First-principles data

## Cs2MgBr3Cl (Immm)
revPBE0 results
unit cell volume (Z = 2): 528.3 Å³
volume per atom: 37.74 Å³

## VZn2Al (P4/mmm)
PET-MAD-S 1.6 (machine-learned potential) results
unit cell volume: 54.77 Å³
number of atoms in the cell: 4
volume per atom: 13.69 Å³

## Al6N5P (Cm)
MACE-MPA-0 (machine-learned potential) results
unit cell volume (24 atoms): 290.5 Å³
volume per atom: 12.10 Å³

## NaSb (P21/c)
DFT (r2SCAN) results
unit cell volume: 477.3 Å³
number of atoms in the cell: 16

## thulium manganite (Pnma)
DFT (PBEsol) results
unit cell volume (Z = 4): 210.2 Å³

## AgZn2AlO4 (Pmn21)
DFT (r2SCAN) results
unit cell volume: 195.0 Å³
number of atoms in the cell: 16

## MnCo4Ga3 (Pmmm)
DFT (r2SCAN) results
unit cell volume (Z = 1): 93.92 Å³

## silver thioarsenate (Pmn21)
DFT (r2SCAN) results
unit cell volume: 361.3 Å³
number of formula units Z: 2

## Pd8In (I4/mmm)
hybrid DFT (HSE06) results
unit cell volume (18 atoms): 276.6 Å³

## MgCdZn2TeSe3 (Pm)
PET-OMat-S+D3(BJ) (machine-learned potential) results
unit cell volume: 422.1 Å³
number of atoms in the cell: 16

## BaSrMgAs2 (Cmc21)
r2SCAN+rVV10 results
unit cell volume (Z = 4): 605.8 Å³
volume per atom: 30.29 Å³

## Y6RuSb2 (P-62m)
DFT (r2SCAN) results
unit cell volume (9 atoms): 246.1 Å³

## Ag2AlGaS4 (I-4)
DFT (r2SCAN) results
unit cell volume: 341.9 Å³
number of atoms in the cell: 16

## Sc3Au4Si4 (Immm)
DFT (r2SCAN) results
unit cell volume (Z = 2): 383.9 Å³
volume per atom: 17.45 Å³

## α-germanium telluride
optPBE-vdW results
unit cell volume (hexagonal axes, Z = 3): 175.0 Å³

## Cd5Se2Te3 (R3m)
PBEsol+D3 results
unit cell volume (hexagonal axes): 911.6 Å³
number of atoms in the cell: 30

## K10Zn4Ge4SeS16 (R3m)
hybrid DFT (HSE06) results
unit cell volume (hexagonal axes): 2889 Å³
number of atoms in the cell: 105

## GeSc2STe3 (Imm2)
SevenNet-0 (machine-learned potential) results
remark: doubtful: it relaxed to a cell whose proportions differ from the given one's by over 8%
unit cell volume: 394.5 Å³
number of atoms in the cell: 14

## MgGa2GeO6 (R3)
hybrid DFT (HSE06) results
unit cell volume (hexagonal axes, 30 atoms): 286.8 Å³

## Cs3RbV2O7 (C2/m)
DFT (r2SCAN) results
unit cell volume: 550.2 Å³
number of formula units Z: 2
volume per atom: 21.16 Å³

## Rb27Li5Si32 (P1)
hybrid DFT (HSE06) results
unit cell volume: 2154 Å³
number of formula units Z: 1

## Ga3AlAs2Sb2 (Pmm2)
PET-OMAD-S (machine-learned potential) results
unit cell volume (8 atoms): 205.1 Å³

## AuAg (P-6m2)
PET-MAD-S 1.6 (machine-learned potential) results
unit cell volume (Z = 1): 35.21 Å³

## monoclinic zirconia
MACE-MPA-0 (machine-learned potential) results
unit cell volume (12 atoms): 147.7 Å³

## MnRu2PtNi4 (P4/mmm)
MACE-MPA-0 (machine-learned potential) results
unit cell volume (Z = 1): 101.3 Å³
volume per atom: 12.67 Å³

## VSn2 (Fddd)
PET-OMAD-S (machine-learned potential) results
unit cell volume: 941.0 Å³
number of formula units Z: 16

## Mn2AsBr (R3m)
DFT (LDA) results
unit cell volume (hexagonal axes): 237.7 Å³
number of formula units Z: 3
volume per atom: 19.81 Å³

## Ti7C6N (C2/m)
DFT (r2SCAN) results
unit cell volume (Z = 2): 280.8 Å³

## CrMoN2 (P-3m1)
PET-OMat-S (machine-learned potential) results
unit cell volume: 37.02 Å³
number of atoms in the cell: 4

## Ge23SbO48 (C2)
r2SCANh results
unit cell volume: 1976 Å³
number of atoms in the cell: 144

## KAsS2 (R-3m)
DFT (PBE) results
unit cell volume (hexagonal axes, 12 atoms): 283.3 Å³

## TaTi2W3 (P4/mmm)
TPSS results
unit cell volume: 97.04 Å³
number of atoms in the cell: 6